DFT results

C14H16O4S [P-1]
functional: r2SCAN + spin-orbit coupling
valence-band spin splitting: 0.00 meV
valence-band spin-splitting constant: 0.00 eV Å
SOC-induced conduction-band spin splitting: 0.00 meV
conduction-band spin-splitting constant α: 0.00 eV Å